First-principles data

- LaCrN3 (C2/c): r²SCAN unit cell volume 593.6 Å³, number of formula units Z 8, volume per atom 14.84 Å³
- orthorhombic GeSc₂SeTe₃ (Imm2, #44): SevenNet-l3i5 (machine-learned potential) unit cell volume 391.2 Å³, number of formula units Z 2
- hexagonal GeZrN₂ (P6̄m2, #187): r2SCAN+SOC unit cell volume 51.13 Å³, number of atoms in the cell 4
- cubic GaB₃P₄ (P4̄3m, #215): GGA-PBE unit cell volume (8 atoms) 111.8 Å³
- rhombohedral La₂Ir (R3̄m, #166): r²SCAN unit cell volume (hexagonal axes, Z = 3) 296.3 Å³
- trigonal Sc₃GeTe₂ (P3̄m1, #164): PET-OMAD-S (machine-learned potential) unit cell volume 139.1 Å³, number of formula units Z 1
- hexagonal Mn₃Co₃Ge₂S (P6̄2m, #189): GGA-PBE unit cell volume 110.9 Å³, number of atoms in the cell 9
- Al3As2Sb (P3m1): r2SCAN-L unit cell volume (Z = 1) 149.5 Å³
- hexagonal MgTa₄N₃ (P6₃/mmc, #194): r²SCAN unit cell volume 202.2 Å³, number of atoms in the cell 16, volume per atom 12.64 Å³
- orthorhombic SnSi₂Ge₃ (Cmc2₁, #36): GFN1-xTB (tight binding) unit cell volume (24 atoms) 585.6 Å³
- monoclinic RhSbAs (P2₁/c, #14): r²SCAN unit cell volume 236.8 Å³, number of formula units Z 4, volume per atom 19.73 Å³
- trigonal ScBP₂ (P3m1, #156): r²SCAN unit cell volume (Z = 1) 64.39 Å³
- monoclinic Y₆SnP₂S₃ (C2/m, #12): r²SCAN unit cell volume (24 atoms) 559.4 Å³
- orthorhombic MgZnGeO₄ (Imma, #74): rigid-ion Morse (force field) unit cell volume (Z = 4) 285.7 Å³, volume per atom 10.20 Å³
- In3Ga5Se4S4 (Pm): rVV10 unit cell volume 415.3 Å³, number of atoms in the cell 16, volume per atom 25.96 Å³
- trigonal GeSe₂ (P3₁21, #152): PET-MAD-S 1.6 (machine-learned potential) unit cell volume (Z = 3) 245.8 Å³
- tetragonal Li₂BiNbSe₆ (P4/m, #83): PET-OMat-S (machine-learned potential) unit cell volume 265.2 Å³, number of formula units Z 1, volume per atom 26.52 Å³
- tetragonal Cd₂ZnSe₃ (I4̄m2, #119): PBE+D3(BJ) unit cell volume (Z = 2) 321.8 Å³
- orthorhombic CuZn₂AlSe₄ (Pmn2₁, #31): r²SCAN unit cell volume 355.2 Å³, number of atoms in the cell 16
- Y2W3O12 (R-3c): r²SCAN unit cell volume (hexagonal axes) 2237 Å³, number of formula units Z 6
- Sc (Fm-3m): GGA-PBEsol unit cell volume (4 atoms) 94.28 Å³, volume per atom 23.57 Å³
- tetragonal Nb₅In₁₁ (P4mm, #99): MACE-MPA-0 (machine-learned potential) unit cell volume (Z = 1) 332.7 Å³
- orthorhombic Hg₃ZnS₂Te₂ (Amm2, #38): GGA-PBEsol unit cell volume 448.5 Å³, number of formula units Z 2
- tetragonal La₃Pt₂O₇ (I4/mmm, #139): GGA-PBEsol unit cell volume 331.3 Å³, number of atoms in the cell 24, volume per atom 13.80 Å³